Q: What does r2SCAN give for B<sub>2</sub>Ir<sub>6</sub>Sn<sub>5</sub> in P-62m, no. 189?
A: The α<sub>V</sub>/3 at 100 K is 6.3 ×10⁻⁶ K⁻¹, the α<sub>V</sub>/3 at 200 K is 8.1 ×10⁻⁶ K⁻¹, the α<sub>V</sub>/3 at 300 K is 8.7 ×10⁻⁶ K⁻¹, the α<sub>V</sub>/3 at 400 K is 9.0 ×10⁻⁶ K⁻¹, the α<sub>V</sub>/3 at 500 K is 9.2 ×10⁻⁶ K⁻¹ and the α<sub>V</sub>/3 at 700 K is 9.4 ×10⁻⁶ K⁻¹.

Q: What does r2SCAN give for Ni<sub>4</sub>ZnZr in F-43m, no. 216?
A: The α<sub>V</sub>/3 at 100 K is 6.6 ×10⁻⁶ K⁻¹, the α<sub>V</sub>/3 at 200 K is 9.6 ×10⁻⁶ K⁻¹, the α<sub>V</sub>/3 at 300 K is 10.6 ×10⁻⁶ K⁻¹, the α<sub>V</sub>/3 at 400 K is 10.9 ×10⁻⁶ K⁻¹, the α<sub>V</sub>/3 at 500 K is 11.1 ×10⁻⁶ K⁻¹ and the α<sub>V</sub>/3 at 700 K is 11.4 ×10⁻⁶ K⁻¹.

Q: What does r2SCAN give for L21 AlCo<sub>2</sub>Fe?
A: The α<sub>V</sub>/3 at 1000 K is 11.1 ×10⁻⁶ K⁻¹ and the α<sub>V</sub>/3 at 1300 K is 11.4 ×10⁻⁶ K⁻¹.

Task: estimate the r²SCAN+U result for majindeite (Mg<sub>2</sub>Mo<sub>3</sub>O<sub>8</sub>).
Answer: α<sub>V</sub>/3 at 100 K 1.3 ×10⁻⁶ K⁻¹, α<sub>V</sub>/3 at 200 K 4.1 ×10⁻⁶ K⁻¹, α<sub>V</sub>/3 at 300 K 5.8 ×10⁻⁶ K⁻¹, α<sub>V</sub>/3 at 400 K 6.7 ×10⁻⁶ K⁻¹, α<sub>V</sub>/3 at 500 K 7.1 ×10⁻⁶ K⁻¹ and α<sub>V</sub>/3 at 700 K 7.6 ×10⁻⁶ K⁻¹